Ce1 Hf7 O16 in #1; r²SCAN; modulus of rigidity (G) 105 GPa; tensile modulus 270 GPa; Poisson coefficient 0.29; ρ_calc 9.92 g cm⁻³; bulk modulus (K) 211 GPa; universal anisotropy index (5G_V/GR + KV/KR − 6) 0.22
Li5Pd4Pt in R-3m; r²SCAN; modulus of rigidity (G) 38 GPa; tensile modulus 102 GPa
CeCo3Cu2 in P6/mmm; r²SCAN; modulus of rigidity (G) 55 GPa; tensile modulus 145 GPa
4Hb-TaS2; r2SCAN+rVV10; modulus of rigidity (G) 35.2 GPa; tensile modulus 86.3 GPa; Poisson coefficient 0.22; ρ_calc 7.01 g cm⁻³; bulk modulus (K) 37.9 GPa; universal anisotropy index (5G_V/GR + KV/KR − 6) 4.7; vs lab value: TaS2 (hexagonal, P63/mmc): density = 6.86 g/cm³
C3 Lu3 Zr1 in #214; r²SCAN; modulus of rigidity (G) 89 GPa; tensile modulus 211 GPa
Cu2 S1 Se2 Zr1 in #12; r²SCAN; modulus of rigidity (G) 23.9 GPa; tensile modulus 62.6 GPa; Poisson coefficient 0.31; ρ_calc 5.50 g cm⁻³; bulk modulus (K) 50.3 GPa; universal anisotropy index (5G_V/GR + KV/KR − 6) 0.79
Pt2 Ti3 Zn2 in #65; r²SCAN; modulus of rigidity (G) 84.0 GPa; tensile modulus 215 GPa; Poisson coefficient 0.28; ρ_calc 10.4 g cm⁻³; bulk modulus (K) 164 GPa; universal anisotropy index (5G_V/GR + KV/KR − 6) 0.96
N2 Sr1 Zr1 in #166; r²SCAN; modulus of rigidity (G) 117 GPa; tensile modulus 283 GPa; Poisson coefficient 0.21; ρ_calc 5.89 g cm⁻³; bulk modulus (K) 162 GPa; universal anisotropy index (5G_V/GR + KV/KR − 6) 0.08
Au2 Mg1 Pd1 in #123; r²SCAN; modulus of rigidity (G) 50.2 GPa; tensile modulus 134 GPa; Poisson coefficient 0.34; ρ_calc 13.3 g cm⁻³; bulk modulus (K) 137 GPa; universal anisotropy index (5G_V/GR + KV/KR − 6) 0.62
As1 I1 Se1 in #14; r2SCAN+rVV10; modulus of rigidity (G) 9.1 GPa; tensile modulus 22.7 GPa; Poisson coefficient 0.25; ρ_calc 5.18 g cm⁻³; bulk modulus (K) 14.0 GPa; universal anisotropy index (5G_V/GR + KV/KR − 6) 1.5
Cr3 Fe1 Pd12 in #123; r²SCAN; modulus of rigidity (G) 60.9 GPa; tensile modulus 163 GPa; Poisson coefficient 0.34; ρ_calc 10.5 g cm⁻³; bulk modulus (K) 171 GPa; universal anisotropy index (5G_V/GR + KV/KR − 6) 1.4
Ag2 O3 in #43; r²SCAN; modulus of rigidity (G) 39 GPa; tensile modulus 102 GPa
Al1 C2 Hf4 S1 in #187; r²SCAN; modulus of rigidity (G) 124 GPa; tensile modulus 296 GPa; Poisson coefficient 0.19; ρ_calc 10.5 g cm⁻³; bulk modulus (K) 159 GPa; universal anisotropy index (5G_V/GR + KV/KR − 6) 0.02
B6 Eu3 Rh8 in #69; r²SCAN; modulus of rigidity (G) 96.7 GPa; tensile modulus 247 GPa; Poisson coefficient 0.28; ρ_calc 9.58 g cm⁻³; bulk modulus (K) 183 GPa; universal anisotropy index (5G_V/GR + KV/KR − 6) 0.09
MgRh2Ga in Fm-3m; r²SCAN; modulus of rigidity (G) 92.6 GPa; tensile modulus 236 GPa; Poisson coefficient 0.27; ρ_calc 8.97 g cm⁻³; bulk modulus (K) 175 GPa; universal anisotropy index (5G_V/GR + KV/KR − 6) 0.04
Ge1 Pt1 in #12; r²SCAN; modulus of rigidity (G) 32.6 GPa; tensile modulus 91.2 GPa; Poisson coefficient 0.40; ρ_calc 13.1 g cm⁻³; bulk modulus (K) 142 GPa; universal anisotropy index (5G_V/GR + KV/KR − 6) 3.3
VNiZn in Pmmn; r²SCAN; modulus of rigidity (G) 58.9 GPa; tensile modulus 157 GPa; Poisson coefficient 0.34; ρ_calc 7.83 g cm⁻³; bulk modulus (K) 157 GPa; universal anisotropy index (5G_V/GR + KV/KR − 6) 2.1
Bi3 Sr5 in #193; r2SCAN+rVV10; modulus of rigidity (G) 22 GPa; tensile modulus 53 GPa
Mn1 O4 Rb2 in #62; r2SCAN+U; modulus of rigidity (G) 15 GPa; tensile modulus 38 GPa
Cr3 F10 H1 Li13 Mn2 Si10 in #123; r²SCAN; modulus of rigidity (G) 82 GPa; tensile modulus 195 GPa
As2 Ca1 Sr1 Zn1 in #36; r2SCAN+rVV10; modulus of rigidity (G) 33.5 GPa; tensile modulus 82.4 GPa; Poisson coefficient 0.23; ρ_calc 4.61 g cm⁻³; bulk modulus (K) 48.5 GPa; universal anisotropy index (5G_V/GR + KV/KR − 6) 0.72
Na8 P4 Ti1 in #227; r²SCAN; modulus of rigidity (G) 17.2 GPa; tensile modulus 43.4 GPa; Poisson coefficient 0.26; ρ_calc 1.97 g cm⁻³; bulk modulus (K) 30.3 GPa; universal anisotropy index (5G_V/GR + KV/KR − 6) 0.24
F2 Fe1 Na1 O6 P2 in #14; r2SCAN+U; modulus of rigidity (G) 28.7 GPa; tensile modulus 73.6 GPa; Poisson coefficient 0.28; ρ_calc 3.08 g cm⁻³; bulk modulus (K) 48.9 GPa; universal anisotropy index (5G_V/GR + KV/KR − 6) 1.8
C1 N3 Ta4 in #187; r²SCAN; modulus of rigidity (G) 232 GPa; tensile modulus 567 GPa
Ir3 Si1 in #140; r²SCAN; modulus of rigidity (G) 121 GPa; tensile modulus 324 GPa
RbIn in R-3m; r2SCAN+rVV10; modulus of rigidity (G) 4 GPa; tensile modulus 9 GPa
Ga3 Mg4 Pd1 in #25; r²SCAN; modulus of rigidity (G) 25.9 GPa; tensile modulus 68.1 GPa; Poisson coefficient 0.31; ρ_calc 4.71 g cm⁻³; bulk modulus (K) 55.7 GPa; universal anisotropy index (5G_V/GR + KV/KR − 6) 3.0
Ga1 Pd1 Rh1 Zn1 in #99; r²SCAN; modulus of rigidity (G) 56.7 GPa; tensile modulus 154 GPa; Poisson coefficient 0.36; ρ_calc 10.4 g cm⁻³; bulk modulus (K) 183 GPa; universal anisotropy index (5G_V/GR + KV/KR − 6) 2.0
Au2 In5 Sr1 in #71; r²SCAN; modulus of rigidity (G) 23.0 GPa; tensile modulus 61.1 GPa; Poisson coefficient 0.33; ρ_calc 8.84 g cm⁻³; bulk modulus (K) 58.6 GPa; universal anisotropy index (5G_V/GR + KV/KR − 6) 0.45
Al4 Cu2 Fe1 in #139; r²SCAN; modulus of rigidity (G) 75 GPa; tensile modulus 186 GPa
Ge3 Na2 P3 in #12; r²SCAN; modulus of rigidity (G) 21.3 GPa; tensile modulus 53.0 GPa; Poisson coefficient 0.24; ρ_calc 3.28 g cm⁻³; bulk modulus (K) 30.9 GPa; universal anisotropy index (5G_V/GR + KV/KR − 6) 2.0
Al2 Bi1 Ga1 S6 in #15; r2SCAN+rVV10; modulus of rigidity (G) 11.6 GPa; tensile modulus 29.3 GPa; Poisson coefficient 0.26; ρ_calc 3.57 g cm⁻³; bulk modulus (K) 15.4 GPa; universal anisotropy index (5G_V/GR + KV/KR − 6) 1.7